Simulation summary

Nb$_{3}$VO$_{8}$ in P$\bar{4}$m2, no. 115, wavelength: 633, thickness: 10 by r2SCAN => minimum ħω_p over polarizations 0.23 eV, median-to-maximum ratio of the plasma frequencies along the three principal axes 1, optical transmission window width above the lowest-energy plasmon 0.00 eV, reflectance R at λ = 633 nm 37 %, −ε$_{1}$/ε$_{2}$ at 633 nm 0.00, CIELAB lightness 47